First-principles data

formula; space group; functional; remark; result
Cs₄Fe₂S₅; Cm; r2SCAN; not the ground state; magnetic moment per formula unit 8.00 μB
HfNi₄P₂; P4₂/mnm; PBEsol; -; total magnetic moment 0.00 μB per formula unit
Cs₂MnPtI₆; P3̄m1; PBEsol; another spin order may be lower; magnetic moment 3.29 μB/formula unit
Mn3Fe3GaSi; R3m; LAK; another spin order may be lower; total spin moment 14.81 μB/formula unit
GdPt; Pnma; rVV10; -; total magnetic moment per formula unit 7.1 μB
Ag2MnCl4; I-4; SCAN; another spin order may be lower; net magnetic moment 5.00 μB/formula unit
K₃Pu₃SbSe₈; R3̄m; r2SCAN+rVV10; -; magnetic moment per formula unit 14.00 μB
Ca₂NiCd; Cmcm; r2SCAN; the magnetic order is undecided; total magnetic moment 0.00 μB per formula unit
VTe₄; C2/c; LDA; -; magnetic moment 0.00 μB per formula unit
A15 Nb₃Ir; -; LAK; -; total spin moment 0.00 μB/formula unit
Co₅Ir; C2/m; MGGAC; -; net magnetic moment 10.15 μB/formula unit
Ti₂ON; R3̄m; r2SCAN; -; total spin moment 0.00 μB/formula unit
CrPS4; C2/m; RPBE; other calculations of this phase find no net moment; total spin moment 3.0 μB per formula unit
Co₃Fe; Pm3̄m; PW91; -; magnetic moment 7.50 μB/formula unit
Er₅Rh₂B₈; P3̄m1; r2SCAN; 4f moments left out; net moment 0.00 μB/formula unit
Y₄CuTe₃; Cmmm; HSE06; -; total magnetic moment per formula unit 0.00 μB